First-principles data

With r2SCAN with HSE06 band edges, we obtain for a carbon-on-oxygen substitution in Zn$_2$GaO$_2$N [Cmc2$_1$] (remark: further charges may be stable) a FWHM at 300 K of the luminescence from electron capture by a centre of charge +1 of 0.42 eV.